First-principles data

Q: What does r2SCAN+rVV10 with HSE06 band edges give for Pn-3m SiC2N4(110) on F-43m AlAs(110)?
A: The valence band lineup (SiC<sub>2</sub>N<sub>4</sub> measured from AlAs) is -1.70 eV and the conduction band lineup (SiC<sub>2</sub>N<sub>4</sub> measured from AlAs) is 1.88 eV.

Task: estimate the DFT-r2SCAN result for Na<sub>6</sub>PuO<sub>6</sub> (space group R-3, No. 148).
Answer: magnetic moment per atom 0.15 μB/atom